DFT results

r2SCAN+rVV10 run on ZnIBr in Ima2 finished: distance to the next valence band = 0.04 eV